DFT results

Compound, Symmetry, System, Method, Remark, Result
triclinic ScPSe2S2, P-1, mobile electrons, HSE06 + spin-orbit coupling, -, Seebeck coefficient S at T = 300 K and doping concentration 1e+18 cm⁻³ -538 μV/K; Seebeck coefficient S at T = 300 K and doping concentration 1e+19 cm⁻³ -341 μV/K; Seebeck coefficient S at T = 300 K and doping concentration 1e+20 cm⁻³ -154 μV/K; Seebeck coefficient S at T = 300 K and doping concentration 1e+21 cm⁻³ -31 μV/K
monoclinic YCu2ScTe4, P2/m, p-type carriers, r²SCAN + spin-orbit coupling, "The undoped crystal's own electrons and holes change the coefficient by 10 μV/K or more up to 10¹⁸ per cm³ at 300 K, up to 10¹⁹ at 600 K and up to 10²⁰ at 900 K, and the second set's often at heavier doping and lower temperature too. Those values hang on the gap, and on giving electrons and holes the same relaxation time. r2SCAN usually makes a gap too narrow. HSE06 gives these bands a gap of 0.49 eV", Seebeck coefficient S at T = 300 K and doping concentration 1e+18 cm⁻³ 262 μV/K; Seebeck coefficient S at T = 300 K and doping concentration 1e+19 cm⁻³ 184 μV/K; Seebeck coefficient S at T = 300 K and doping concentration 1e+20 cm⁻³ 76 μV/K
orthorhombic CsPO3, Pnma, p-type carriers, r²SCAN + spin-orbit coupling, "The holes are so heavy that they may hop rather than move in bands, which the calculation assumes", Seebeck coefficient S at T = 300 K and doping concentration 1e+18 cm⁻³ 746 μV/K; Seebeck coefficient S at T = 300 K and doping concentration 1e+19 cm⁻³ 548 μV/K; Seebeck coefficient S at T = 300 K and doping concentration 1e+20 cm⁻³ 352 μV/K; Seebeck coefficient S at T = 300 K and doping concentration 1e+21 cm⁻³ 168 μV/K
CuPt-ordered InGaP2, R3m, mobile electrons, r²SCAN + spin-orbit coupling, -, Seebeck coefficient S at T = 300 K and doping concentration 1e+18 cm⁻³ -226 μV/K; Seebeck coefficient S at T = 300 K and doping concentration 1e+19 cm⁻³ -81 μV/K; Seebeck coefficient S at T = 300 K and doping concentration 1e+20 cm⁻³ -41 μV/K
monoclinic MgMo2O7, P21, mobile electrons, r²SCAN + spin-orbit coupling, "The electrons are so heavy that they may hop rather than move in bands, which the calculation assumes", Seebeck coefficient S at T = 300 K and doping concentration 1e+18 cm⁻³ -711 μV/K; Seebeck coefficient S at T = 300 K and doping concentration 1e+19 cm⁻³ -513 μV/K; Seebeck coefficient S at T = 300 K and doping concentration 1e+20 cm⁻³ -316 μV/K; Seebeck coefficient S at T = 300 K and doping concentration 1e+21 cm⁻³ -125 μV/K
monoclinic Ba2ZnO3, C2/c, mobile electrons, HSE06 + spin-orbit coupling, -, Seebeck coefficient S at T = 300 K and doping concentration 1e+18 cm⁻³ -365 μV/K; Seebeck coefficient S at T = 300 K and doping concentration 1e+19 cm⁻³ -178 μV/K; Seebeck coefficient S at T = 300 K and doping concentration 1e+20 cm⁻³ -56 μV/K; Seebeck coefficient S at T = 300 K and doping concentration 1e+21 cm⁻³ -35 μV/K
PbZrO3, Pbam, electrons, r²SCAN + spin-orbit coupling, -, Seebeck coefficient S at T = 300 K and doping concentration 1e+18 cm⁻³ -391 μV/K; Seebeck coefficient S at T = 300 K and doping concentration 1e+19 cm⁻³ -202 μV/K; Seebeck coefficient S at T = 300 K and doping concentration 1e+20 cm⁻³ -68 μV/K; Seebeck coefficient S at T = 300 K and doping concentration 1e+21 cm⁻³ -19 μV/K
orthorhombic Ba3Sc(CO3)F7, Cmcm, p-type carriers, r²SCAN + spin-orbit coupling, "The holes are so heavy that they may hop rather than move in bands, which the calculation assumes", Seebeck coefficient S at T = 300 K and doping concentration 1e+18 cm⁻³ 766 μV/K; Seebeck coefficient S at T = 300 K and doping concentration 1e+19 cm⁻³ 568 μV/K; Seebeck coefficient S at T = 300 K and doping concentration 1e+20 cm⁻³ 369 μV/K; Seebeck coefficient S at T = 300 K and doping concentration 1e+21 cm⁻³ 168 μV/K
low-cristobalite GaPO4, -, mobile electrons, r²SCAN + spin-orbit coupling, -, Seebeck coefficient S at T = 300 K and doping concentration 1e+18 cm⁻³ -411 μV/K; Seebeck coefficient S at T = 300 K and doping concentration 1e+19 cm⁻³ -220 μV/K; Seebeck coefficient S at T = 300 K and doping concentration 1e+20 cm⁻³ -72 μV/K
rhombohedral SnS2, R-3m, mobile electrons, HSE06 + spin-orbit coupling, -, Seebeck coefficient S at T = 300 K and doping concentration 1e+18 cm⁻³ -540 μV/K; Seebeck coefficient S at T = 300 K and doping concentration 1e+19 cm⁻³ -343 μV/K; Seebeck coefficient S at T = 300 K and doping concentration 1e+20 cm⁻³ -159 μV/K; Seebeck coefficient S at T = 300 K and doping concentration 1e+21 cm⁻³ -47 μV/K
γ-zirconium phosphate (Zr(H2PO4)(PO4)·2H2O), -, p-type carriers, HSE06 + spin-orbit coupling, "The holes are so heavy that they may hop rather than move in bands, which the calculation assumes", Seebeck coefficient S at T = 300 K and doping concentration 1e+18 cm⁻³ 726 μV/K; Seebeck coefficient S at T = 300 K and doping concentration 1e+19 cm⁻³ 528 μV/K; Seebeck coefficient S at T = 300 K and doping concentration 1e+20 cm⁻³ 331 μV/K; Seebeck coefficient S at T = 300 K and doping concentration 1e+21 cm⁻³ 145 μV/K
tetragonal BaCa2Ti2H14, I4/mmm, p-type carriers, HSE06 + spin-orbit coupling, -, Seebeck coefficient S at T = 300 K and doping concentration 1e+18 cm⁻³ 594 μV/K; Seebeck coefficient S at T = 300 K and doping concentration 1e+19 cm⁻³ 396 μV/K; Seebeck coefficient S at T = 300 K and doping concentration 1e+20 cm⁻³ 198 μV/K; Seebeck coefficient S at T = 300 K and doping concentration 1e+21 cm⁻³ 38 μV/K
CuZn2InSe4, I-42m, holes, r²SCAN + spin-orbit coupling, "The undoped crystal's own electrons and holes change the coefficient by 10 μV/K or more up to 10¹⁸ per cm³ at 600 K and up to 10¹⁹ at 900 K, and the second set's often at heavier doping and lower temperature too. Those values, of which some even have their sign reversed, hang on the gap, and on giving electrons and holes the same relaxation time. r2SCAN usually makes a gap too narrow. HSE06 gives these bands a gap of 1.37 eV", Seebeck coefficient S at T = 300 K and doping concentration 1e+18 cm⁻³ 539 μV/K; Seebeck coefficient S at T = 300 K and doping concentration 1e+19 cm⁻³ 346 μV/K; Seebeck coefficient S at T = 300 K and doping concentration 1e+20 cm⁻³ 178 μV/K; Seebeck coefficient S at T = 300 K and doping concentration 1e+21 cm⁻³ 76 μV/K
Ba2Pt3O8, C2/m, electrons, HSE06 + spin-orbit coupling, -, Seebeck coefficient S at T = 300 K and doping concentration 1e+18 cm⁻³ -689 μV/K; Seebeck coefficient S at T = 300 K and doping concentration 1e+19 cm⁻³ -490 μV/K; Seebeck coefficient S at T = 300 K and doping concentration 1e+20 cm⁻³ -293 μV/K; Seebeck coefficient S at T = 300 K and doping concentration 1e+21 cm⁻³ -104 μV/K
orthorhombic NaCdSb, Pnma, mobile electrons, HSE06 + spin-orbit coupling, -, Seebeck coefficient S at T = 300 K and doping concentration 1e+18 cm⁻³ -349 μV/K; Seebeck coefficient S at T = 300 K and doping concentration 1e+19 cm⁻³ -172 μV/K; Seebeck coefficient S at T = 300 K and doping concentration 1e+20 cm⁻³ -60 μV/K; Seebeck coefficient S at T = 300 K and doping concentration 1e+21 cm⁻³ -30 μV/K
monoclinic ZnBeS2, Cm, p-type carriers, HSE06 + spin-orbit coupling, -, Seebeck coefficient S at T = 300 K and doping concentration 1e+18 cm⁻³ 480 μV/K; Seebeck coefficient S at T = 300 K and doping concentration 1e+19 cm⁻³ 286 μV/K; Seebeck coefficient S at T = 300 K and doping concentration 1e+20 cm⁻³ 121 μV/K; Seebeck coefficient S at T = 300 K and doping concentration 1e+21 cm⁻³ 62 μV/K
HfNCl, R-3m, holes, r²SCAN + spin-orbit coupling, -, Seebeck coefficient S at T = 300 K and doping concentration 1e+18 cm⁻³ 509 μV/K; Seebeck coefficient S at T = 300 K and doping concentration 1e+19 cm⁻³ 313 μV/K; Seebeck coefficient S at T = 300 K and doping concentration 1e+20 cm⁻³ 136 μV/K; Seebeck coefficient S at T = 300 K and doping concentration 1e+21 cm⁻³ 34 μV/K
alpha-CaF2, -, p-type carriers, r²SCAN + spin-orbit coupling, -, Seebeck coefficient S at T = 300 K and doping concentration 1e+18 cm⁻³ 753 μV/K; Seebeck coefficient S at T = 300 K and doping concentration 1e+19 cm⁻³ 555 μV/K; Seebeck coefficient S at T = 300 K and doping concentration 1e+20 cm⁻³ 358 μV/K; Seebeck coefficient S at T = 300 K and doping concentration 1e+21 cm⁻³ 173 μV/K
orthorhombic AgHgSBr, Pmma, mobile electrons, HSE06 + spin-orbit coupling, -, Seebeck coefficient S at T = 300 K and doping concentration 1e+18 cm⁻³ -346 μV/K; Seebeck coefficient S at T = 300 K and doping concentration 1e+19 cm⁻³ -162 μV/K; Seebeck coefficient S at T = 300 K and doping concentration 1e+20 cm⁻³ -45 μV/K
tetragonal HgCdTe2, I-42d, mobile electrons, r²SCAN + spin-orbit coupling, "The undoped crystal's own electrons and holes change the coefficient by 10 μV/K or more up to 10¹⁸ per cm³ at 600 K and up to 10¹⁸ at 900 K, and the second set's often at heavier doping and lower temperature too. Those values hang on the gap, and on giving electrons and holes the same relaxation time. r2SCAN usually makes a gap too narrow. HSE06 gives these bands a gap of 0.48 eV", Seebeck coefficient S at T = 300 K and doping concentration 1e+18 cm⁻³ -88 μV/K; Seebeck coefficient S at T = 300 K and doping concentration 1e+19 cm⁻³ -38 μV/K
orthorhombic Sr2ZrO4, Pbam, mobile electrons, r²SCAN + spin-orbit coupling, -, Seebeck coefficient S at T = 300 K and doping concentration 1e+18 cm⁻³ -468 μV/K; Seebeck coefficient S at T = 300 K and doping concentration 1e+19 cm⁻³ -273 μV/K; Seebeck coefficient S at T = 300 K and doping concentration 1e+20 cm⁻³ -107 μV/K; Seebeck coefficient S at T = 300 K and doping concentration 1e+21 cm⁻³ -33 μV/K
trigonal CsCu3O2, P-3m1, p-type carriers, r²SCAN + spin-orbit coupling, -, Seebeck coefficient S at T = 300 K and doping concentration 1e+18 cm⁻³ 604 μV/K; Seebeck coefficient S at T = 300 K and doping concentration 1e+19 cm⁻³ 408 μV/K; Seebeck coefficient S at T = 300 K and doping concentration 1e+20 cm⁻³ 227 μV/K; Seebeck coefficient S at T = 300 K and doping concentration 1e+21 cm⁻³ 84 μV/K
hexagonal BaTaS3, P63/mmc, p-type carriers, r²SCAN + spin-orbit coupling, "The undoped crystal's own electrons and holes change the coefficient by 10 μV/K or more up to 10²¹ per cm³ at 300 K, up to 10²¹ at 600 K and up to 10²¹ at 900 K, and the second set's often at heavier doping and lower temperature too. Those values, of which some even have their sign reversed, hang on the overlap, and on giving electrons and holes the same relaxation time. r2SCAN can close a real gap", Seebeck coefficient S at T = 300 K and doping concentration 1e+18 cm⁻³ 0 μV/K; Seebeck coefficient S at T = 300 K and doping concentration 1e+19 cm⁻³ 0 μV/K; Seebeck coefficient S at T = 300 K and doping concentration 1e+20 cm⁻³ -1 μV/K; Seebeck coefficient S at T = 300 K and doping concentration 1e+21 cm⁻³ -3 μV/K
Sr4BiNTe, I4mm, holes, r²SCAN + spin-orbit coupling, "The undoped crystal's own electrons and holes change the coefficient by 10 μV/K or more up to 10¹⁸ per cm³ at 900 K, and the second set's often at heavier doping and lower temperature too. Those values hang on the gap, and on giving electrons and holes the same relaxation time. r2SCAN usually makes a gap too narrow. HSE06 gives these bands a gap of 0.94 eV", Seebeck coefficient S at T = 300 K and doping concentration 1e+18 cm⁻³ 410 μV/K; Seebeck coefficient S at T = 300 K and doping concentration 1e+19 cm⁻³ 222 μV/K; Seebeck coefficient S at T = 300 K and doping concentration 1e+20 cm⁻³ 91 μV/K; Seebeck coefficient S at T = 300 K and doping concentration 1e+21 cm⁻³ 35 μV/K
SrSi7P10, P1, holes, r²SCAN + spin-orbit coupling, "The undoped crystal's own electrons and holes change the coefficient by 10 μV/K or more up to 10¹⁹ per cm³ at 900 K, and the second set's often at heavier doping and lower temperature too. Those values hang on the gap, and on giving electrons and holes the same relaxation time. r2SCAN usually makes a gap too narrow. HSE06 gives these bands a gap of 1.36 eV", Seebeck coefficient S at T = 300 K and doping concentration 1e+18 cm⁻³ 591 μV/K; Seebeck coefficient S at T = 300 K and doping concentration 1e+19 cm⁻³ 393 μV/K; Seebeck coefficient S at T = 300 K and doping concentration 1e+20 cm⁻³ 203 μV/K; Seebeck coefficient S at T = 300 K and doping concentration 1e+21 cm⁻³ 49 μV/K
PuBr3-type DyCl3, -, p-type carriers, r²SCAN + spin-orbit coupling, -, Seebeck coefficient S at T = 300 K and doping concentration 1e+18 cm⁻³ 575 μV/K; Seebeck coefficient S at T = 300 K and doping concentration 1e+19 cm⁻³ 378 μV/K; Seebeck coefficient S at T = 300 K and doping concentration 1e+20 cm⁻³ 190 μV/K; Seebeck coefficient S at T = 300 K and doping concentration 1e+21 cm⁻³ 61 μV/K
monoclinic InTaO3, C2/m, p-type carriers, r²SCAN + spin-orbit coupling, -, Seebeck coefficient S at T = 300 K and doping concentration 1e+18 cm⁻³ 694 μV/K; Seebeck coefficient S at T = 300 K and doping concentration 1e+19 cm⁻³ 496 μV/K; Seebeck coefficient S at T = 300 K and doping concentration 1e+20 cm⁻³ 299 μV/K; Seebeck coefficient S at T = 300 K and doping concentration 1e+21 cm⁻³ 110 μV/K
BaSe2S, P-421m, electrons, HSE06 + spin-orbit coupling, -, Seebeck coefficient S at T = 300 K and doping concentration 1e+18 cm⁻³ -460 μV/K; Seebeck coefficient S at T = 300 K and doping concentration 1e+19 cm⁻³ -266 μV/K; Seebeck coefficient S at T = 300 K and doping concentration 1e+20 cm⁻³ -103 μV/K; Seebeck coefficient S at T = 300 K and doping concentration 1e+21 cm⁻³ -38 μV/K
orthorhombic Rb4Mg3H10, Cmce, p-type carriers, HSE06 + spin-orbit coupling, -, Seebeck coefficient S at T = 300 K and doping concentration 1e+18 cm⁻³ 618 μV/K; Seebeck coefficient S at T = 300 K and doping concentration 1e+19 cm⁻³ 421 μV/K; Seebeck coefficient S at T = 300 K and doping concentration 1e+20 cm⁻³ 231 μV/K
tetragonal SrCaO2, I41/amd, mobile electrons, HSE06 + spin-orbit coupling, -, Seebeck coefficient S at T = 300 K and doping concentration 1e+18 cm⁻³ -466 μV/K; Seebeck coefficient S at T = 300 K and doping concentration 1e+19 cm⁻³ -278 μV/K; Seebeck coefficient S at T = 300 K and doping concentration 1e+20 cm⁻³ -136 μV/K; Seebeck coefficient S at T = 300 K and doping concentration 1e+21 cm⁻³ -40 μV/K
tetragonal SiTe2, I-42d, mobile electrons, HSE06 + spin-orbit coupling, -, Seebeck coefficient S at T = 300 K and doping concentration 1e+18 cm⁻³ -448 μV/K; Seebeck coefficient S at T = 300 K and doping concentration 1e+19 cm⁻³ -259 μV/K; Seebeck coefficient S at T = 300 K and doping concentration 1e+20 cm⁻³ -103 μV/K; Seebeck coefficient S at T = 300 K and doping concentration 1e+21 cm⁻³ -25 μV/K
monoclinic Sb3AsTe6, P21/m, mobile electrons, r²SCAN + spin-orbit coupling, "The undoped crystal's own electrons and holes change the coefficient by 10 μV/K or more up to 10¹⁸ per cm³ at 300 K, up to 10¹⁹ at 600 K and up to 10²⁰ at 900 K, and the second set's often at heavier doping and lower temperature too. Those values hang on the gap, and on giving electrons and holes the same relaxation time. r2SCAN usually makes a gap too narrow. HSE06 gives these bands a gap of 0.28 eV", Seebeck coefficient S at T = 300 K and doping concentration 1e+18 cm⁻³ -195 μV/K; Seebeck coefficient S at T = 300 K and doping concentration 1e+19 cm⁻³ -160 μV/K; Seebeck coefficient S at T = 300 K and doping concentration 1e+20 cm⁻³ -53 μV/K; Seebeck coefficient S at T = 300 K and doping concentration 1e+21 cm⁻³ -18 μV/K